Computed values

PBEsol+DMFT at 600 K with a fixed double counting, paramagnetic run on Co1 La2 Ni1 O6 (space group No. 148), double counting: fixed, kelvin: 600 finished: maximum single-axis long-lived local moment of the paramagnetic phase from DMFT = 1.6 μ_B, maximum instantaneous local moment along a single axis (DMFT) = 1.73 μ_B
PBEsol+DMFT at 600 K with no U on the anions, paramagnetic run on Fe4 O11 Sr4 (space group No. 123), double counting: following, kelvin: 600 finished: maximum single-axis long-lived local moment of the paramagnetic phase from DMFT = 4.3 μ_B, maximum instantaneous local moment along a single axis (DMFT) = 4.39 μ_B
PBEsol+DMFT at 600 K, paramagnetic run on MgAlCrO4 spinel (space group No. 74), double counting: following, kelvin: 600 finished: maximum single-axis long-lived local moment of the paramagnetic phase from DMFT = 2.9 μ_B, maximum instantaneous local moment along a single axis (DMFT) = 3.07 μ_B
PBEsol+DMFT at 600 K, paramagnetic run on Li2CoSiO4 (space group I-4), double counting: following, kelvin: 600 finished: maximum single-axis long-lived local moment of the paramagnetic phase from DMFT = 2.9 μ_B, maximum instantaneous local moment along a single axis (DMFT) = 2.89 μ_B
PBEsol+DMFT at 600 K with U = 12 eV, paramagnetic run on monoclinic NaNiO2, u: 12.0, double counting: following, kelvin: 600 finished: maximum single-axis long-lived local moment of the paramagnetic phase from DMFT = 1.0 μ_B, maximum instantaneous local moment along a single axis (DMFT) = 1.39 μ_B
PBEsol+DMFT at 600 K, paramagnetic run on KLaVO4 (space group P4/nmm), double counting: following, kelvin: 600 finished: maximum single-axis long-lived local moment of the paramagnetic phase from DMFT = 1.0 μ_B, maximum instantaneous local moment along a single axis (DMFT) = 1.56 μ_B
PBEsol+DMFT at 600 K, paramagnetic run on CrSiO3 (space group Pnma), double counting: following, kelvin: 600 finished: maximum single-axis long-lived local moment of the paramagnetic phase from DMFT = 3.9 μ_B, maximum instantaneous local moment along a single axis (DMFT) = 3.96 μ_B
PBEsol+DMFT at 600 K, paramagnetic run on LiFeRuO4 (space group Imma), double counting: following, kelvin: 600 finished: maximum single-axis long-lived local moment of the paramagnetic phase from DMFT = 4.6 μ_B, maximum instantaneous local moment along a single axis (DMFT) = 4.68 μ_B